Simulation summary

| Compound | Symmetry | Theory | Top of the phonon spectrum by r2SCAN [cm⁻¹] | Lowest phonon among the waves that double the cell (negative if imaginary) by r2SCAN [cm⁻¹] | Ratio of the lowest phonon gap's upper edge to its lower (1 if there is no gap) by r2SCAN | Harmonic heat capacity per volume at 298 K by r2SCAN [MJ/(m³·K)] |
|---|---|---|---|---|---|---|
| Nb2AlC MAX phase | P63/mmc | r²SCAN, harmonic | 642 | 55 | 1.14 | 2.293 |